Simulation summary

We ran Meep, on r²SCAN on Sc6SbO12 in #148 and found that its wire grid polarizer contrast ratio at 193 nm is 30.5 dB and its wire-grid polarizer transmittance at 193 nm is 18 %.

We ran Meep, on r²SCAN with the gap of HSE06 on CsCaInS3 in Pnma and found that its wire grid polarizer contrast ratio at 193 nm is 38.2 dB and its wire-grid polarizer transmittance at 193 nm is 26 %.